MgGaTe3 [P21/m]
functional: r2SCAN+rVV10
mean Bader atomic volume of magnesium: 7.1 Å3
mean Bader atomic volume of gallium: 18.0 Å3
mean Bader atomic volume of tellurium: 44.3 Å3

C10H30N4NiO6 [P-1]
functional: r2SCAN+rVV10
mean Bader atomic volume of nitrogen: 12.1 Å3
mean Bader atomic volume of hydrogen: 5.1 Å3
mean Bader atomic volume of nickel: 9.2 Å3
mean Bader atomic volume of carbon: 7.9 Å3
mean Bader atomic volume of oxygen: 16.1 Å3

Sr3Pd8Pt [R-3m]
functional: r²SCAN
mean Bader atomic volume of strontium: 17.5 Å3
mean Bader atomic volume of palladium: 19.5 Å3
mean Bader atomic volume of platinum: 22.9 Å3

Cs3Rb2NpF9 [P-3m1]
functional: r2SCAN+U
mean Bader atomic volume of cesium: 40.3 Å3
mean Bader atomic volume of rubidium: 24.8 Å3
mean Bader atomic volume of neptunium: 16.9 Å3
mean Bader atomic volume of fluorine: 19.2 Å3

Ti4Cr2Si5 [Ibam]
functional: r²SCAN
mean Bader atomic volume of titanium: 10.3 Å3
mean Bader atomic volume of chromium: 11.2 Å3
mean Bader atomic volume of silicon: 17.7 Å3

Sr2MnMoO6 [I4/m]
functional: r2SCAN+U
mean Bader atomic volume of strontium: 16.1 Å3
mean Bader atomic volume of manganese: 9.1 Å3
mean Bader atomic volume of molybdenum: 8.2 Å3
mean Bader atomic volume of oxygen: 13.1 Å3

SrLaAuZn [F-43m]
functional: r²SCAN
mean Bader atomic volume of strontium: 19.3 Å3
mean Bader atomic volume of lanthanum: 25.3 Å3
mean Bader atomic volume of gold: 35.5 Å3
mean Bader atomic volume of zinc: 28.6 Å3

Pr4Si3S12 [R3c]
functional: r²SCAN
mean Bader atomic volume of praseodymium: 19.7 Å3
mean Bader atomic volume of silicon: 5.5 Å3
mean Bader atomic volume of sulfur: 28.0 Å3

Mn3S4 [P-1]
functional: r²SCAN
mean Bader atomic volume of manganese: 10.8 Å3
mean Bader atomic volume of sulfur: 25.2 Å3

YPt4Ga2 [P42/mnm]
functional: r²SCAN
mean Bader atomic volume of yttrium: 15.2 Å3
mean Bader atomic volume of platinum: 20.1 Å3
mean Bader atomic volume of gallium: 12.0 Å3

M-type gadolinium tantalate
functional: r²SCAN
mean Bader atomic volume of gadolinium: 13.8 Å3
mean Bader atomic volume of tantalum: 9.6 Å3
mean Bader atomic volume of oxygen: 13.1 Å3

C42H22N8O2 [C2]
functional: r2SCAN+rVV10
mean Bader atomic volume of carbon: 9.7 Å3
mean Bader atomic volume of hydrogen: 6.3 Å3
mean Bader atomic volume of oxygen: 16.1 Å3
mean Bader atomic volume of nitrogen: 23.2 Å3

ScFe2Ge2 [Pbcm]
functional: r²SCAN
mean Bader atomic volume of scandium: 10.6 Å3
mean Bader atomic volume of iron: 13.3 Å3
mean Bader atomic volume of germanium: 17.6 Å3

Rb4P2Se9 [C2/c]
functional: r2SCAN+rVV10
mean Bader atomic volume of rubidium: 29.2 Å3
mean Bader atomic volume of phosphorus: 15.2 Å3
mean Bader atomic volume of selenium: 36.8 Å3

Ca2PtP2 [C2/m]
functional: r²SCAN
mean Bader atomic volume of calcium: 13.7 Å3
mean Bader atomic volume of platinum: 25.8 Å3
mean Bader atomic volume of phosphorus: 26.1 Å3

NpTe3 [Cmcm]
functional: r2SCAN+rVV10
mean Bader atomic volume of neptunium: 22.2 Å3
mean Bader atomic volume of tellurium: 33.7 Å3

MoFe4Ir [F-43m]
functional: r²SCAN
mean Bader atomic volume of molybdenum: 14.2 Å3
mean Bader atomic volume of iron: 10.6 Å3
mean Bader atomic volume of iridium: 18.9 Å3

Mg5In2 [Cmcm]
functional: r²SCAN
mean Bader atomic volume of magnesium: 11.9 Å3
mean Bader atomic volume of indium: 49.7 Å3

La2Ag15In2 [R-3m]
functional: r²SCAN
mean Bader atomic volume of lanthanum: 23.9 Å3
mean Bader atomic volume of silver: 19.6 Å3
mean Bader atomic volume of indium: 21.6 Å3

Ti2Ni2RhIrGa2 [P-4m2]
functional: r²SCAN
mean Bader atomic volume of titanium: 9.1 Å3
mean Bader atomic volume of nickel: 12.9 Å3
mean Bader atomic volume of rhodium: 18.5 Å3
mean Bader atomic volume of iridium: 20.9 Å3
mean Bader atomic volume of gallium: 12.2 Å3

LaAuO2 [Immm]
functional: r²SCAN
mean Bader atomic volume of lanthanum: 19.4 Å3
mean Bader atomic volume of gold: 27.0 Å3
mean Bader atomic volume of oxygen: 14.2 Å3

GdPaTe4 [Imm2]
functional: r2SCAN+rVV10
mean Bader atomic volume of gadolinium: 18.4 Å3
mean Bader atomic volume of protactinium: 22.4 Å3
mean Bader atomic volume of tellurium: 35.4 Å3

KCu(CO3)F [Pmc21]
functional: r2SCAN+U
mean Bader atomic volume of potassium: 18.0 Å3
mean Bader atomic volume of copper: 10.2 Å3
mean Bader atomic volume of carbon: 3.6 Å3
mean Bader atomic volume of oxygen: 14.4 Å3
mean Bader atomic volume of fluorine: 14.5 Å3

AgCu2SbS4 [I-42m]
functional: r²SCAN
mean Bader atomic volume of silver: 21.3 Å3
mean Bader atomic volume of copper: 13.9 Å3
mean Bader atomic volume of antimony: 20.2 Å3
mean Bader atomic volume of sulfur: 24.3 Å3